DFT results

At the LAK level, KF in Fm-3m shows a C33 of 94.4 GPa, a C44 of 12.2 GPa and a C66 of 12.2 GPa. Measurements on it find a C44 of 12.52 GPa (single crystal, 300 K).